First-principles data

We ran DFT (PBEsol) on GaNi in P6/mmm and found that its net moment is 0.00 μB per formula unit.
When InTe in P63/mmc is calculated with r2SCAN+rVV10, the net moment is 0.00 μB per formula unit.
When Mg₄CsP₃ in P4/mmm is calculated with r2SCAN meta-GGA, the net moment is 0.00 μB per formula unit.
When Co2Mn2W3O13 in Cmm2 is calculated with DFT (PBE), the net moment is 4.0 μB per formula unit.
We ran r2SCAN meta-GGA on 6H-perovskite Ru₂ZnBa₃O₉ and found that its net moment is 0.00 μB per formula unit.
We ran r2SCAN meta-GGA on Co₇Mn in Fm-3m and found that its net moment is 15.85 μB per formula unit.
When Ni₃Mn₃Ge₂ in Amm2 is calculated with PW91 (remark: another spin order may be lower), the net moment is 6.50 μB per formula unit.
When Ni₂Li₁₃N₅ in P-3m1 is calculated with r2SCAN meta-GGA, the net moment is 0.00 μB per formula unit.
We ran r2SCAN meta-GGA on NaCu2O3 in Pmmn and found that its net moment is 0.00 μB per formula unit.
When Cs2CaScI6 in P-6m2 is calculated with r2SCAN+rVV10, the net moment is 0.00 μB per formula unit.
When Ir₂ZrHf in Amm2 is calculated with r2SCAN meta-GGA, the net moment is 0.00 μB per formula unit.
When Sc₃SbN₂ in P6₃/mmc is calculated with r2SCAN+rVV10, the net moment is 0.00 μB per formula unit.
We ran r2SCAN meta-GGA on Hg₄Sc₇B₁₂ in P-3m1 and found that its net moment is 0.00 μB per formula unit.
We ran r2SCAN meta-GGA on In₃Li₂ in P-3m1 and found that its net moment is 0.00 μB per formula unit.
When SnNi₂Pu₂ in P4/mbm is calculated with r2SCAN meta-GGA, the net moment is 0.00 μB per formula unit.
We ran r2SCAN meta-GGA on IrNiCo₂Fe₄ in P4/mmm and found that its net moment is 17.72 μB per formula unit.
We ran r2SCAN+rVV10 on ThNI (thorium nitride iodide) in P4/nmm and found that its net moment is 0.00 μB per formula unit.
We ran r2SCAN meta-GGA on CoTeO₂F₂ in I4₁md and found that its net moment is 0.00 μB per formula unit.
When Mn4Al5Sn in P4/nmm is calculated with r2SCAN meta-GGA, the net moment is 0.00 μB per formula unit.
When Cu₃Mn in Pm-3m is calculated with DFT-LDA (remark: not the ground state), the net moment is 3.77 μB per formula unit.
When Au₃Pd₂ in Cmcm is calculated with r2SCAN meta-GGA, the net moment is 0.00 μB per formula unit.
When RbCoF₃ (rubidium cobalt fluoride) in Pm-3m is calculated with HSEsol (remark: in its own antiferromagnetic order), the net moment is 0.00 μB per formula unit.
We ran HSE06 hybrid DFT on AuNi₆Ir in P4/mmm (remark: another spin order may be lower) and found that its net moment is 6.70 μB per formula unit.
We ran r2SCAN+U on Fe₂Ca₃O₇ in Cmc2₁ and found that its net moment is 8.00 μB per formula unit.
When PbMoTi₂ in P4/mmm is calculated with DFT-LDA, the net moment is 0.00 μB per formula unit.
When YPdZn in Pnma is calculated with r2SCAN meta-GGA, the net moment is 0.00 μB per formula unit.
When CuYBaO₃ in P2₁/c is calculated with r2SCAN meta-GGA, the net moment is 0.00 μB per formula unit.
We ran r2SCAN meta-GGA on USiSe in I4/mmm (remark: the magnetic order is undecided) and found that its net moment is 2.16 μB per formula unit.
When CoMnB₂ in Pmc2₁ is calculated with HSE06 hybrid DFT, the net moment is 3.96 μB per formula unit.
When GaZnAsS in R3m is calculated with HSE06+D3, the net moment is 0.00 μB per formula unit.
When PdCo in Pm-3m is calculated with DFT (PBEsol) (remark: other calculations of this phase find no net moment), the net moment is 2.26 μB per formula unit.
When SnTi₃C₂ MAX phase is calculated with r2SCAN meta-GGA, the net moment is 0.00 μB per formula unit.